Calculated properties

crystal	space group	system	method	remark	result
a-TaTiZrLaOx (Ta:Ti:Zr:La = 35:26:22:17)	-	-	r2SCAN meta-GGA	a learned potential made the glass	DC dielectric constant 23.6
CrFe₂Ni₉	P4/mmm	-	r2SCAN meta-GGA	-	logarithmic derivative of the magnetic moment with respect to volume 1.04; K 195 GPa
CeVSb3	Pbcm	-	r²SCAN+rVV10	-	V–Sb nearest-neighbor distance 2.75 angstrom; NN Sb–Sb separation 3.05 angstrom; Ce–Sb nearest-neighbor distance 3.26 angstrom
NaAgC₂	P4/mmm	-	MACE-MPA-0 (machine-learned potential)	-	formation enthalpy 0.35 eV per atom
Mg₅Au₆Al	Immm	-	r2SCAN meta-GGA	-	CIELAB lightness 94; CIELAB red-green coordinate a* -1; b* 0.00; C* 1
YAu₃Ga₃	P2₁/m	-	r2SCAN meta-GGA	-	4d orbital population per Y atom (occupied states) 2.2; Y 4d-band center vs. E_F (occupied states) -2.80 eV; 5d orbital population per Au atom (occupied states) 9.5; Au 5d-band center vs. E_F (occupied states) -5.19 eV; 4s orbital population per Ga atom (occupied states) 1.2; Ga 4s-band center vs. E_F (occupied states) -6.53 eV
Fe₂CoNiPd₄P₄	I-42m	+6.75% shear strain between [100] and [001]	DFT (PBEsol)	-	DOS within ~0.4 eV of E_F 0.390 states/eV per atom; strain energy E_s 9.183 meV atom⁻¹; τ 3.663 GPa
NiIr₃	I4/mmm	-	r2SCAN meta-GGA	-	lowest antisite pair formation energy -0.06 eV
Ba3(VO)2(PO4)4	P-1	-	r2SCAN meta-GGA	-	specific isochoric heat capacity c_v at T = 298 K 0.493 J g⁻¹ K⁻¹
Mg2RhCu2	R-3m	-	r2SCAN meta-GGA	-	elastic stiffness C11 183 GPa; elastic stiffness C12 69.6 GPa; elastic stiffness C13 59.2 GPa; elastic stiffness C33 179 GPa; elastic stiffness C44 31.9 GPa; elastic stiffness C14 -31.4 GPa
Y₂Co₃Si	P6₃/mmc	-	r2SCAN meta-GGA	-	DOS at the Fermi level 0.51 per eV per atom
Rb2SeCl4I2	I4/mmm	-	DFT (PBEsol)	doubtful	directionally averaged hole effective mass (harmonic mean) 0.955 m_0
HfSe2Cl12	Fdd2	-	r²SCAN+rVV10	-	average volume of hafnium atoms by Bader partitioning 11.4 Å3; average volume of selenium atoms by Bader partitioning 14.3 Å3; average volume of chlorine atoms by Bader partitioning 29.4 Å3
Hf2CuIn	P4/mmm	-	r2SCAN meta-GGA	-	resistivity–mean free path product in the basal plane 13.72 10⁻¹⁶ Ω m²; ρλ along the c-axis 26.54 10⁻¹⁶ Ω m²
Ti₂Ni₂SnSb	I-42d	-	r2SCAN meta-GGA	-	ħω_p 2.76 eV; rms electron group velocity at E_F 2.93 ×10⁵ m/s; product of resistivity and mean free path 19.5 ×10⁻¹⁶ Ω m²; ω_p,min 2.70 eV; largest principal value of ω_p 2.79 eV; electrical resistivity times electron mean free path (ρ·λ) for transport along the best axis 19.1 ×10⁻¹⁶ Ω m²
InGa₄Al	C2/m	-	r2SCAN meta-GGA	-	4p orbital population per Ga atom (occupied states) 2.0; Ga 4p-band center vs. E_F (occupied states) -3.85 eV; 3p orbital population per Al atom (occupied states) 1.7; Al 3p-band center vs. E_F (occupied states) -4.22 eV